{"formula": "Ta4InC2", "sg": "Cmcm", "xc": "Eliashberg theory (on r2SCAN's linear response, with PBEsol's spin-orbit correction)", "Sommerfeld coefficient γ (r2SCAN, SOC-corrected where applicable) [mJ/(mol K²)]": 9.45, "anisotropic Eliashberg Tc (r2SCAN, with any spin-orbit correction) [K]": 1.8, "total EPC strength": 0.55, "Tc (isotropic Migdal–Eliashberg) [K]": 1.7, "relative spread of the superconducting gap over the Fermi surface (r2SCAN, with any SOC correction) [%]": 37, "clean-limit λL (r2SCAN, SOC-corrected where applicable) [nm]": 86}
{"formula": "tetragonal Ca5Ge3", "sg": "#140", "case": "lead-on-germanium substitution (PbGe) (8-fold site), substitution level 1/12", "xc": "r²SCAN", "electronic DOS in a window of about ±0.4 eV centered on the Fermi energy [states/eV per atom]": 0.453}
{"formula": "tetragonal Sr2Au4InGe3", "sg": "#115", "xc": "r²SCAN", "shortest Au–Ge bond length [angstrom]": 2.52, "shortest Au–In bond length [angstrom]": 2.75, "shortest Sr–Ge bond length [angstrom]": 3.41}
{"formula": "trigonal Ni2PdF6", "sg": "#162", "xc": "r2SCAN+U", "rms displacement of Ni along c at 298 K [angstrom]": 0.088, "r.m.s. amplitude of thermal vibration of Ni transverse to the c-axis at T = 298 K [angstrom]": 0.075, "rms displacement of Pd along c at 298 K [angstrom]": 0.071, "r.m.s. amplitude of thermal vibration of Pd transverse to the c-axis at T = 298 K [angstrom]": 0.074, "rms displacement of F along c at 298 K [angstrom]": 0.107, "r.m.s. amplitude of thermal vibration of F transverse to the c-axis at T = 298 K [angstrom]": 0.097}
{"formula": "Pb3P2S8", "sg": "P213", "case": "(100) surface, ending in S (out of 3 S) over S, Pb, 2 S (out of 3 S) and P, from the bulk band edges", "xc": "r2SCAN+rVV10", "E_vac − E_VBM [eV]": 6.14}
{"formula": "tetragonal PtS", "xc": "PET-MAD-S 1.6 (machine-learned potential)", "lowest ω_opt(Γ) (< 0 if imaginary) [1/cm]": 106.1}
{"formula": "ScZnAl", "sg": "Imma", "xc": "r²SCAN", "Zn quadrupolar coupling constant CQ (absolute value) [MHz]": 5.71, "max. NQR freq. (Zn) [MHz]": 1.71, "electric field gradient Vzz at Al [×10²¹ V/m²]": 1.27, "EFG asymmetry (Al)": 0.13, "Al quadrupolar coupling constant CQ (absolute value) [MHz]": 4.49, "max. NQR freq. (Al) [MHz]": 1.34}
{"formula": "YRh2Pd3", "sg": "Cmmm", "xc": "r²SCAN", "worst-axis ρ0λ [×10⁻¹⁶ Ω m²]": 14.0}
{"formula": "rhombohedral Ca2Pd3O8", "sg": "#166", "xc": "r²SCAN", "shortest Pd–O bond length [angstrom]": 2.01, "shortest Ca–O bond length [angstrom]": 2.27}
{"formula": "KCl(100) [Fm-3m] grown on Rb2CaH4(001) [I4/mmm]", "xc": "r2SCAN+rVV10 with HSE06 band edges", "ΔEv (KCl relative to Rb2CaH4) [eV]": -1.79, "ΔEc (KCl relative to Rb2CaH4) [eV]": 0.379}
{"formula": "hexagonal NaBC", "sg": "#187", "xc": "DFT-LDA", "formation energy from the elements [eV atom⁻¹]": -0.06}
{"formula": "hexagonal KHgSb", "sg": "#194", "xc": "r2SCAN with spin–orbit coupling", "remark": "The undoped crystal's own electrons and holes change the coefficient by 10 μV/K or more up to 10¹⁸ per cm³ at 300 K, up to 10²⁰ at 600 K and up to 10²⁰ at 900 K, and the second set's often at heavier doping and lower temperature too. Those values, of which some even have their sign reversed, hang on the gap, and on giving electrons and holes the same relaxation time. r2SCAN usually makes a gap too narrow. HSE06 gives these bands a gap of 0.29 eV", "undoped electrical conductivity over relaxation time at 300 K [×10¹⁸ per Ω m s]": 0.14, "undoped electrical conductivity over relaxation time at 600 K [×10¹⁸ per Ω m s]": 1.7, "undoped electrical conductivity over relaxation time at 900 K [×10¹⁸ per Ω m s]": 4.6}
{"formula": "Nb3AlB4", "sg": "Pmmm", "xc": "r²SCAN", "L* value": 77, "a* (CIELAB colour)": 1, "yellowness (b*)": -3, "CIELAB chroma C*": 3}
{"formula": "PbYAgS3", "sg": "C2/m", "xc": "r²SCAN", "S 3p PDOS per atom integrated over occupied states": 4.8, "occupied S 3p band centre relative to the VBM [eV]": -2.66}
{"formula": "LaCoNb2N4", "sg": "Cmcm", "xc": "r²SCAN", "worst-axis ρ0λ [×10⁻¹⁶ Ω m²]": 446}
{"formula": "trigonal CoPtNpO6", "sg": "#163", "xc": "r2SCAN+U", "energy above the ground-state hull [meV atom⁻¹]": 66, "ρ_calc [g/cm^3]": 9.16}
{"formula": "tetragonal Sc2HfGa", "sg": "#123", "xc": "HSEsol", "electronic DOS in a window of about ±0.2 eV centered on the Fermi energy [states/eV per atom]": 0.657, "avg. Fermi velocity vF [10⁵ m/s]": 3.963, "Voigt–Reuss–Hill shear modulus [GPa]": 56.58, "modulus of elasticity (Hill average) [GPa]": 139.7, "C11 [GPa]": 161.1, "C12 [GPa]": 28.18}
{"formula": "orthorhombic Rh2Si", "sg": "#62", "xc": "HSEsol", "Rh spin magnetic moment ms [μB]": 0.24}
{"formula": "Sc2PdGe2", "sg": "P4/mbm", "xc": "r²SCAN", "L* value": 73, "a* (CIELAB colour)": 1, "yellowness (b*)": -2, "CIELAB chroma C*": 3}
{"formula": "tetragonal Au2WSiTe5", "sg": "#115", "xc": "r2SCAN+rVV10", "magnetic moment per atom [μB/atom]": 0.00}
{"formula": "Cs2Se3", "sg": "Cmc21", "xc": "GW (G₀W₀@r2SCAN)", "calculated bandgap energy [eV]": 2.28}
{"formula": "tetragonal Cs2Rb2OAt2", "sg": "#139", "xc": "DFT-LDA", "remark": "doubtful", "directional harmonic mean hole mass ⟨1/mh*⟩⁻¹ [m0]": 1.429}
{"formula": "tetragonal Ba5Ge2Si", "sg": "#140", "xc": "r²SCAN", "unscreened intraband plasma energy [eV]": 1.36, "lowest bare plasma energy over all polarisations [eV]": 0.85, "lowest plasmon excitation energy [eV]": 9.42, "absorptance averaged over the solar spectrum in the opaque limit [%]": 58, "VLT (10 nm film) [%]": 32, "hyperbolic bandwidth [eV]": 0.00}
{"formula": "monoclinic C14H10O4", "sg": "#13", "xc": "r2SCAN+rVV10", "shortest H–O bond length [angstrom]": 1.02, "shortest C–H bond length [angstrom]": 1.08, "shortest C–O bond length [angstrom]": 1.24, "closest C–C contact distance [angstrom]": 1.39}